Computed values

According to r²SCAN+U shifted to the HSE06 gap, rhombohedral NpMnCd₂O₆ (space group R3̄) has a zero-frequency electronic refractive index of 2.47, a clamped-ion dielectric permittivity ε(∞) of 6.09, an optical constant n at 589 nm of 3.39, a static electronic birefringence of 0.058, a birefringence at 589 nm of 0.731 and a direct optical absorption onset E_onset at 1 μm⁻¹ of 2.07 eV.

According to r²SCAN+U, triclinic Cr₂Ca₂O₇ (space group P1̄) has a m*_DOS (electrons) of 5.6 m0, a Nc at 300 K of 3.3e+20 cm⁻³, an energy distance to the next-lowest conduction band with the same spin orientation of 0.11 eV, an exchange splitting between the conduction band minima of the two spin channels of 0.94 eV, an effective mass of a hole (m*h) of 4.4 m0 and a hole density-of-states effective mass of 2.9 m0.